Calculated properties

| crystal | symmetry | system | functional | remark | result |
|---|---|---|---|---|---|
| CsPb(BF4)Br2 | P-4m2 | - | r2SCAN + spin-orbit coupling | - | spin-splitting energy ΔE (VB) 0.00 meV; k-linear spin-splitting coefficient of the valence band 0.22 eV Å; CB spin splitting 1600 meV |
| Ca3AsN | Pnma | native Ca interstitial (Ca_{i}), at the allowed chemical potentials that minimize its formation energy | r2SCAN with HSE06 band edges | further charges may be stable | E_form (EF at midgap) 2.33 eV |
| Cd6BeNiCr16S32 | Cm | (111) surface | r2SCAN | may be polar | E_surf 0.92 J m⁻² |
| VAu6Zn | P4/mmm | - | r2SCAN | - | formation energy -0.07 eV per atom |